RPBE predicts that 3C-GaP (P = 1 GPa) has a hole effective mass (harmonic mean over directions) of 0.197 m0. In experiments on GaP (F-43m) at ambient pressure, the hole mass is 0.6 m_e (single value).

DFT-PBE gives Mg$_6$SSe$_4$Te (space group No. 156) a hole effective mass (harmonic mean over directions) of 0.513 m0, a Hill-averaged shear modulus G$_H$ of 15.31 GPa, a modulus of elasticity (Hill average) of 41.14 GPa, an elastic stiffness c11 of 66.22 GPa and an elastic stiffness c12 of 35.43 GPa.

DFT (LDA) gives ordered AlAs$_{0.5}$Sb$_{0.5}$ (space group No. 115) (+1.5% isotropic strain within the (001) plane) a hole effective mass (harmonic mean over directions) of 0.163 m0.

DFT-r2SCAN predicts that MoCrO$_6$ (space group No. 38) (+2.4% isotropic strain within the (001) plane) has a hole effective mass (harmonic mean over directions) of 1.514 m0.

DFT-PBEsol predicts that Cu$_3$Al$_2$GaO$_6$ (space group No. 12) (remark: doubtful) has a hole effective mass (harmonic mean over directions) of 1.891 m0.

DFT-PBEsol gives Li3As (space group P63/mmc) a hole effective mass (harmonic mean over directions) of 0.488 m0, a Hill-averaged shear modulus G$_H$ of 31.38 GPa, a modulus of elasticity (Hill average) of 73.06 GPa, an elastic stiffness c11 of 91.27 GPa and an elastic stiffness c12 of 19.45 GPa.

r²SCAN+rVV10 predicts that ordered ZnSe$_{0.5}$Te$_{0.5}$ (space group No. 115) (+1% [001] uniaxial strain) has a hole effective mass (harmonic mean over directions) of 0.245 m0.

DFT-PBEsol gives CdZnS2 (space group P-4m2) a hole effective mass (harmonic mean over directions) of 0.313 m0.

DFT-PBEsol predicts that zinc-blende AlP (space group F-43m) (at 1 GPa) has a hole effective mass (harmonic mean over directions) of 0.346 m0.

DFT-r2SCAN predicts that ordered Mg$_{0.75}$Zn$_{0.25}$O (space group No. 221) (remark: doubtful) has a hole effective mass (harmonic mean over directions) of 0.943 m0.

DFT-PBEsol gives rhombohedral KNbO$_3$ (remark: doubtful) a hole effective mass (harmonic mean over directions) of 1.560 m0.

DFT (LDA) predicts that TeMoO$_6$ (space group No. 123) (remark: doubtful) has a hole effective mass (harmonic mean over directions) of 1.372 m0.